Task: estimate the r2SCAN meta-GGA result for MnAu₃Zn₂ (P4/mmm).
Answer: absorptive part of the interband relative permittivity at 0.5 eV 86, absorptive part of the interband relative permittivity at 0.75 eV 60, absorptive part of the interband relative permittivity at 1 eV 27, absorptive part of the interband relative permittivity at 1.25 eV 14, absorptive part of the interband relative permittivity at 1.5 eV 8.8 and absorptive part of the interband relative permittivity at 2 eV 9.0

Q: What does r2SCAN meta-GGA give for Y2Rh4Ga3 (Cmce)?
A: The absorptive part of the interband relative permittivity at 0.5 eV is 70, the absorptive part of the interband relative permittivity at 0.75 eV is 54, the absorptive part of the interband relative permittivity at 1 eV is 40, the absorptive part of the interband relative permittivity at 1.25 eV is 31, the absorptive part of the interband relative permittivity at 1.5 eV is 30 and the absorptive part of the interband relative permittivity at 2 eV is 23.

Task: estimate the r2SCAN meta-GGA result for AgTi₄S₈ (C2/m).
Answer: absorptive part of the interband relative permittivity at 0.5 eV 1.5, absorptive part of the interband relative permittivity at 0.75 eV 1.8, absorptive part of the interband relative permittivity at 1 eV 7.7, absorptive part of the interband relative permittivity at 1.25 eV 9.6, absorptive part of the interband relative permittivity at 1.5 eV 11 and absorptive part of the interband relative permittivity at 2 eV 8.7

Q: What does r2SCAN meta-GGA give for Sc₆InAs₂Se₃ (C2/m)?
A: The absorptive part of the interband relative permittivity at 3 eV is 8.3 and the absorptive part of the interband relative permittivity at 5 eV is 8.7.